Simulation summary

| compound | space group | case | method | remark | most negative thermodynamically stable charge state [e] |
|---|---|---|---|---|---|
| wurtzite aluminum nitride | No. 186 | C-Ga pair (C_{N}–Ga_{Al}) | HSE06 hybrid DFT | shallow levels aren't counted | -1 |